Compound	Symmetry	Case	Method	Remark	Result
tetragonal BaAg2Si2	I4/mmm	-	optB86b-vdW	-	mean atomic volume 21.4 Å^3/atom
beta-V2O5	-	at a temperature of 300 K	r²SCAN+rVV10	-	cubic anharmonic force as a percentage of the harmonic force at classical thermal displacements 15; percent 4-phonon contribution to τ⁻¹ of heat-carrying phonons 8; off-diagonal contribution to lattice thermal conductivity in percent 7
orthorhombic Ti2Ru5B4	Pbam	-	r2SCAN	-	Ti 3d projected DOS at the Fermi level (states/eV per Ti atom) 0.60; Ru 4d projected DOS at the Fermi level (states/eV per Ru atom) 0.34; B 2p projected DOS at the Fermi level (states/eV per B atom) 0.092
substitutional Sb on the Ge site at the NiGe(101)/Ge(111) interface	-	sheet concentration of 1.79×10¹⁴ atoms/cm²	r2SCAN	the reference site may not be converged; an idealized interface; this method failed its lab check	interfacial segregation energy (Ge bulk reference) -1.25 eV; bulk-to-interface segregation energy ΔE_seg (NiGe bulk reference) -0.56 eV; partition energy in NiGe relative to Ge -0.69 eV
rhombohedral Co2Ti3Nb(PO4)6	R3	-	r²SCAN+U	-	VB1–VB2 splitting in the spin channel of the VBM 0.20 eV
orthorhombic K4BiF	Cmcm	-	r²SCAN shifted to the HSE06 gap with spin–orbit coupling	-	calculated absorption threshold measured from the band-gap energy 0.14 eV; absorption threshold for vertical transitions at α = 10 μm⁻¹ 1.58 eV; α at 589 nm (direct transitions only) 24 per μm; maximum theoretical PV efficiency for a 0.5-micrometer-thick absorber (direct absorption only) 14.3 %
Li2SrUTe4	P2/m	-	r²SCAN+rVV10	-	calculated bandgap energy 0.50 eV
triclinic Sr5Se7	P-1	-	r²SCAN+rVV10	-	electron effective mass 1.60 mₑ
Sc8Zr	Fmm2	-	r2SCAN	metallic, and in good metals electrons carry most of the heat	Pugh ratio (K/G) 2.06; longitudinal acoustic velocity 5.35 km/s; transverse acoustic velocity 2.91 km/s; mean sound speed 3.24 km/s; Debye characteristic temperature 331 K; lower limit of lattice thermal conductivity 0.73 W/m-K
rhombohedral B5Bi2As2Sb	R3m	-	PBEsol	-	Debye temperature derived from elastic moduli 434.6 K
monoclinic K2B2Se7	C2/c	at a temperature of 300 K	r²SCAN+rVV10	-	median velocity of phonons carrying heat along the worst-conducting direction 1.0 km/s; median relaxation time of heat-carrying phonons along the lowest-κ direction 16 ps
monoclinic Sc8Ti10N21	Cm	-	r2SCAN	-	bulk modulus 190 GPa